Calculated properties

compound & space group & theory & remark & result \\
\hline
CsCuCrF6 & Imma & r2SCAN+U & - & cell volume V (36 atoms) 550.8 Å³; volume per atom 15.30 Å³ \\
orthorhombic Cu3Mo & Pmmm & hybrid DFT (HSE06) & - & cell volume V 51.54 Å³; number of atoms in the cell 4 \\
GaAlN2 & Pmn21 & PET-OMAD-S (machine-learned potential) & - & cell volume V (16 atoms) 174.8 Å³ \\
ZrRu2Sn & Fm-3m & optPBE-vdW & - & cell volume V 273.3 Å³; number of formula units Z 4 \\
tetragonal MnLaGe & P4/nmm & hybrid DFT (HSE06) & doubtful & cell volume V 142.8 Å³; number of formula units Z 2 \\
tetragonal Os2CaAs2 & I4/mmm & DFT (r2SCAN) & - & cell volume V 182.9 Å³; number of formula units Z 2 \\
orthorhombic BiSeCl & Pnma & DFT (PBEsol) & - & cell volume V 332.9 Å³; number of atoms in the cell 12; volume per atom 27.74 Å³ \\
CuPt-ordered In0.5Ga0.5P & - & MACE-MPA-0 (machine-learned potential) & - & cell volume V (hexagonal axes) 286.6 Å³; number of atoms in the cell 12 \\
rhombohedral Sc4Sr3O9 & R3 & hybrid DFT (HSE06) & - & cell volume V (hexagonal axes, Z = 3) 655.2 Å³ \\
A15 Nb3Te & - & DFT (PBEsol) & - & cell volume V (8 atoms) 142.7 Å³ \\
kesterite ZnCu2GeS4 & - & DFT (r2SCAN) & - & cell volume V (Z = 2) 296.5 Å³; volume per atom 18.53 Å³ \\
tetragonal Hf2Sb & I4/mmm & r2SCAN+rVV10 & - & cell volume V 128.6 Å³; number of atoms in the cell 6 \\
rhombohedral In4Zn2Sr3P6 & R-3m & DFT (r2SCAN) & - & cell volume V (hexagonal axes) 1099 Å³; number of formula units Z 3; volume per atom 24.42 Å³ \\
cubic La3SiBr3 & Pm-3m & r2SCAN+rVV10 & - & cell volume V (Z = 1) 225.3 Å³ \\
monoclinic PbCd5S6 & Cm & DFT (r2SCAN) & - & cell volume V (24 atoms) 645.3 Å³ \\
B2 IrAl & Pm-3m & DFT (PBE) & - & cell volume V (Z = 1) 27.50 Å³ \\
β′-MoO3 & - & r2SCAN+U+rVV10 & - & cell volume V 408.3 Å³; number of atoms in the cell 32 \\
tetragonal TiZrBa2O6 & P4/mmm & PBE+U & - & cell volume V 142.7 Å³; number of formula units Z 1; volume per atom 14.27 Å³ \\
VN & P63mc & optB88-vdW & - & cell volume V (Z = 2) 42.84 Å³; volume per atom 10.71 Å³ \\
trigonal Hg2SSe & P3m1 & Stillinger-Weber (force field) & - & cell volume V 106.3 Å³; number of formula units Z 1 \\
hexagonal WNbSe4 & P-6m2 & rev-vdW-DF2 & - & cell volume V 127.6 Å³; number of formula units Z 1 \\
tetragonal Ga2Mn & I4/mmm & DFT (LDA) & - & cell volume V (6 atoms) 76.55 Å³; volume per atom 12.76 Å³ \\
tetragonal Sn3Ag4Ba2As & P-4m2 & DFT (PBEsol) & - & cell volume V (Z = 1) 251.5 Å³; volume per atom 25.15 Å³ \\
orthorhombic HgAg2GeS2Se2 & Fmm2 & hybrid DFT (HSE06) & - & cell volume V (Z = 4) 799.9 Å³; volume per atom 25.00 Å³ \\
Mg2Mn2SiGe & Imma & r2SCAN+rVV10 & not the ground state & cell volume V (24 atoms) 404.0 Å³ \\
tetragonal ZnPt2LaSi & P4/nmm & DFT (PBEsol) & - & cell volume V 183.7 Å³; number of atoms in the cell 10 \\
Bi2SbSe3 & P-3m1 & DFT (LDA) & - & cell volume V (Z = 1) 155.0 Å³; volume per atom 25.84 Å³ \\
hexagonal Al2Rh3La & P6/mmm & DFT (PBE) & - & cell volume V 106.4 Å³; number of atoms in the cell 6 \\
K6MgSi8 & Pnnm & DFT (r2SCAN) & - & cell volume V (30 atoms) 941.4 Å³ \\
trigonal Sn4Cd2Se5Te & P3m1 & DFT (r2SCAN) & - & cell volume V 320.9 Å³; number of formula units Z 1 \\
Zn4SSe3 & P-6m2 & DFT (LDA) & doubtful: it relaxed to a cell whose proportions differ from the given one's by over 8% & cell volume V 168.2 Å³; number of formula units Z 1 \\
NiFe & C2/m & PET-OMat-S (machine-learned potential) & - & cell volume V 44.87 Å³; number of formula units Z 2; volume per atom 11.22 Å³ \\